Computed values

Task: estimate the DFT-HSE06 result for Ni1 Pb15 S32 (C2).
Answer: unit-cell volume 2290 Å³ and number of atoms in the cell 96

Q: What does PET-OMat-S+D3(BJ) (machine-learned potential) give for K3ScCl6 (Fm-3m)?
A: The unit-cell volume is 1237 Å³, the number of formula units Z is 4 and the volume per atom is 30.93 Å³.

Q: What does SevenNet-0 (machine-learned potential) give for YbPd5 (P6/mmm)?
A: The unit-cell volume is 109.4 Å³, the number of atoms in the cell is 6 and the volume per atom is 18.24 Å³.

Q: What does DFT-PBE give for Ge3Si5 (Pm)?
A: The unit-cell volume is 346.4 Å³ and the number of atoms in the cell is 16.

Q: What does DFT-r2SCAN give for Ag1 As1 Se2 (C2/c)?
A: The unit-cell volume is 370.1 Å³, the number of atoms in the cell is 16 and the volume per atom is 23.13 Å³.

Q: What does DFT-HSE06 give for Nb4MoSi (Cmmm)?
A: The unit-cell volume (12 atoms) is 199.1 Å³ and the volume per atom is 16.59 Å³.

Task: estimate the HISS+SOC result for Rh2GaB2 (I4/mmm).
Answer: unit-cell volume 108.2 Å³ and number of atoms in the cell 10

Task: estimate the DFT-r2SCAN result for Cu2 O2 S2 Sr2 Zn1 (I4/mmm).
Answer: unit-cell volume (18 atoms) 283.0 Å³

Task: estimate the SevenNet-l3i5 (machine-learned potential) result for As3 Cu4 Sb1 Sr4 (I4mm).
Answer: unit-cell volume 566.7 Å³ and number of formula units Z 2

Q: What does DFT-r2SCAN give for Cr5 Mn1 Ta6 (Immm)?
A: The unit-cell volume is 348.7 Å³ and the number of formula units Z is 2.

Task: estimate the r2SCAN+SOC result for VZrTa2Ge2 (I4mm).
Answer: unit-cell volume (Z = 2) 209.8 Å³

Task: estimate the DFT-PBEsol result for Ge1 Li1 Lu1 Pd1 (F4̄3m).
Answer: unit-cell volume 256.6 Å³, number of atoms in the cell 16 and volume per atom 16.04 Å³

Task: estimate the DFT-PBEsol result for Hf1 Se4 Zr1 (R3̄m).
Answer: unit-cell volume (hexagonal axes) 379.2 Å³ and number of formula units Z 3

Task: estimate the DFT-PBEsol result for Au2 Ni1 Pd1 Si4 (Pm).
Answer: unit-cell volume (8 atoms) 119.4 Å³

Q: What does r2SCAN+rVV10 give for Mn1 Pb3 Te4 (Pm3̄m)?
A: The unit-cell volume (8 atoms) is 258.1 Å³ and the volume per atom is 32.26 Å³.

Q: What does DFT-HSE06 give for Ge3 Mg2 O8 (P6₃mc)?
A: The unit-cell volume is 266.2 Å³ and the number of atoms in the cell is 26.

Q: What does rVV10 give for TaNbO2Br4I2 (Cm)?
A: The unit-cell volume (20 atoms) is 559.4 Å³.

Q: What does DFT-r2SCAN give for Fe6RuBe2 (R-3)?
A: The unit-cell volume (hexagonal axes) is 301.1 Å³ and the number of formula units Z is 3.

Q: What does DFT-r2SCAN give for Sc4PtGe3 (Pmm2)?
A: The unit-cell volume (8 atoms) is 153.3 Å³ and the volume per atom is 19.16 Å³.

Task: estimate the DFT (LDA) result for Al1 In2 N4 Sc1 (Cmmm).
Answer: unit-cell volume 176.2 Å³ and number of atoms in the cell 16

Q: What does DFT-PBEsol give for Ag (Fm-3m)?
A: The unit-cell volume (4 atoms) is 66.48 Å³.

Task: estimate the r2SCAN+U result for Ba1 Cl6 Na1 U1 (P3̄1c).
Answer: unit-cell volume (18 atoms) 589.3 Å³

Task: estimate the DFT-r2SCAN result for Cu2 Ti1 Zn1 (P4/mmm).
Answer: unit-cell volume (4 atoms) 53.40 Å³

Q: What does rVV10 give for Pt1 S4 Zr1 (C2/m)?
A: The unit-cell volume is 253.9 Å³, the number of atoms in the cell is 12 and the volume per atom is 21.16 Å³.